{"formula": "Zr-Cd-Ga compound Zr31CdGa16", "sg": "Fmm2", "xc": "DFT-r2SCAN", "magnetic moment [μB/formula unit]": 0.00}
{"formula": "Ca3Pd2Ga2", "sg": "Pbcm", "xc": "DFT-PBEsol", "magnetic moment [μB/formula unit]": 0.00}
{"formula": "niobium oxide Nb3O", "sg": "R-3c", "xc": "r²SCANh", "magnetic moment [μB/formula unit]": 0.00}
{"formula": "BaPb6Sn2", "sg": "Immm", "xc": "DFT-r2SCAN", "magnetic moment [μB/formula unit]": 0.00}
{"formula": "ruthenium gallium aluminum germanide Ru2GaAlGe", "sg": "Cmcm", "xc": "r²SCAN-L", "magnetic moment [μB/formula unit]": 0.00}
{"formula": "gold thallium antimonide AuTlSb", "sg": "Pnma", "xc": "DFT-r2SCAN", "magnetic moment [μB/formula unit]": 0.00}
{"formula": "iron cobalt tin germanide Fe8Co2SnGe", "sg": "I4/mmm", "xc": "DFT-r2SCAN", "remark": "another spin order may be lower", "magnetic moment [μB/formula unit]": 24.85}
{"formula": "chromium iron gallium germanide CrFe2GaGe2", "sg": "Amm2", "xc": "DFT-r2SCAN", "remark": "the magnetic order is undecided", "magnetic moment [μB/formula unit]": 0.00}
{"formula": "Ce1 O12 Rb2 Te3", "sg": "R-3m", "xc": "DFT-r2SCAN", "magnetic moment [μB/formula unit]": 0.00}
{"formula": "O7 Sb3 Ta1", "sg": "C222_1", "xc": "DFT-r2SCAN", "magnetic moment [μB/formula unit]": 0.00}
{"formula": "Zr2MnCu", "sg": "P4/mmm", "xc": "DFT-r2SCAN", "magnetic moment [μB/formula unit]": 1.97}
{"formula": "NaVS2", "sg": "R3m", "xc": "DFT (LDA)", "remark": "not the ground state", "magnetic moment [μB/formula unit]": 2.00}